Simulation summary

Q: What does PET-OMAD-S (machine-learned potential) give for InAlN2 (R3m)?
A: The lowest zone-center optical phonon frequency (negative if imaginary) is 134.9 1/cm, the linear CTE α_avg (300 K) is 4.069 10⁻⁶/K, the in-plane (⊥ c) coefficient of linear thermal expansion at 300 K is 4.917 10⁻⁶/K, the α_c at 300 K is 2.371 10⁻⁶/K, the average Grüneisen parameter at 300 K is 0.842 and the heat capacity at constant pressure (300 K) is 71.44 J/(mol K).

Task: estimate the PET-OMAD-S (machine-learned potential) result for AgCuAl2 (P2/m).
Answer: lowest zone-center optical phonon frequency (negative if imaginary) 71.31 1/cm, linear CTE α_avg (300 K) 21.50 10⁻⁶/K, average Grüneisen parameter at 300 K 2.766, heat capacity at constant pressure (300 K) 97.56 J/(mol K) and entropy at 298.15 K 127.56 J/(mol K)

Q: What does PBEsol give for NiSe2 (Pa-3)?
A: The lowest zone-center optical phonon frequency (negative if imaginary) is 96.57 1/cm, the linear CTE α_avg (300 K) is 12.22 10⁻⁶/K, the average Grüneisen parameter at 300 K is 1.681, the heat capacity at constant pressure (300 K) is 73.65 J/(mol K) and the entropy at 298.15 K is 101.79 J/(mol K).
Experiment gives NiSe2 (Pa-3) a heat capacity of 74.5 J/(mol K) (298 K) and a standard entropy of 24.74 cal/(mol K) (298 K).

Task: estimate the PET-OMAD-S (machine-learned potential) result for cubic Laves phase Ni₂Hf.
Answer: lowest zone-center optical phonon frequency (negative if imaginary) 95.83 1/cm, linear CTE α_avg (300 K) 11.09 10⁻⁶/K, average Grüneisen parameter at 300 K 1.971, heat capacity at constant pressure (300 K) 71.82 J/(mol K) and entropy at 298.15 K 104.52 J/(mol K)